{"formula": "orthorhombic Ba5Ga6O14", "sg": "Cmc21", "xc": "r²SCAN", "net magnetization [μB per atom]": 0.00}
{"formula": "tetragonal CuAgCoBr4", "sg": "I-4", "case": "+3% uniaxial deformation along [110], cell otherwise fixed", "xc": "LDA+U", "net magnetization [μB per atom]": 0.43}
{"formula": "orthorhombic RbInSn3Ge2", "sg": "Cmc21", "xc": "r²SCAN", "net magnetization [μB per atom]": 0.00}
{"formula": "tetragonal FePdNi2", "sg": "P4/mmm", "xc": "GGA-PBEsol", "net magnetization [μB per atom]": 1.16}
{"formula": "orthorhombic Ti5Si2O", "sg": "Cmcm", "xc": "r²SCAN", "net magnetization [μB per atom]": 0.00}
{"formula": "tetragonal Ta4NbWRe4", "sg": "I4/mmm", "xc": "r²SCAN", "net magnetization [μB per atom]": 0.00}
{"formula": "monoclinic Co2Te3O8", "sg": "C2/c", "xc": "r2SCAN+U", "net magnetization [μB per atom]": 0.00}
{"formula": "orthorhombic Mn3Al4", "sg": "Immm", "xc": "revTPSS", "net magnetization [μB per atom]": 0.00}